| compound | symmetry | system | functional | remark | energy of substitution [eV] |
|---|---|---|---|---|---|
| Nb4AuSiC2 | P-6m2 | P substituting for C, 1 in 8 | rMS-RPBEl | doubtful: it includes the strain energy of another functional's geometry | 1.17 |
| gamma-Ta$_2$Ba$_4$O$_9$ | P6$_3$/m, hexagonal | Bi$_\text{Ta}$ defect, 1 in 4 | optB88-vdW | doubtful: it includes the strain energy of another functional's geometry | 8.94 |
| RuUSi | Pnma, orthorhombic | La$_\text{U}$ defect, 1 in 8 | PBEsol | doubtful: the cells may be in different spin or electronic states, so their differences needn't come from the stated change | -0.34 |
| scheelite-type CaMoO4 | I41/a | Ir substituting for Ca, 1 in 8 | PBEsol | - | 10.70 |
| Sc$_4$GeTe$_4$ | C2/m, monoclinic | Sb$_\text{Te}$ defect (4-fold site), 1 in 24 | PET-OMAD-S (machine-learned potential) | - | 1.52 |
| MoGa5 | C2/c | Zn substituting for Ga (10-fold site), 1 in 30 | optPBE-vdW | doubtful: it includes the strain energy of another functional's geometry | -0.10 |
| Fe2AlB2 | Cmmm | Mn substituting for Fe, 1 in 10 | HSE06 | doubtful | 0.39 |
| L12-ordered Pt$_3$Co | - | Ta$_\text{Co}$ defect, 1 in 8 | r2SCAN+rVV10 | doubtful: it includes the strain energy of another functional's geometry | -2.68 |
| Nb2AlC MAX phase | P63/mmc | Mo substituting for Al, 1 in 8 | HSE06 | doubtful: it includes the strain energy of another functional's geometry | 2.07 |
| Cd2Zn3Te5 | Cm | Ga substituting for Cd (site 2 of 2), 1 in 6 | r2SCAN | - | 1.27 |
| D022 Al$_3$V | I4/mmm, tetragonal | Ir$_\text{V}$ defect, 1 in 9 | PBEsol | - | -0.24 |
| Si$_6$Ge$_5$Sn | Pm, monoclinic | Al$_\text{Si}$ defect (site 4 of 6), 1 in 24 | r2SCAN+SOC | doubtful: it includes the strain energy of another functional's geometry | 0.55 |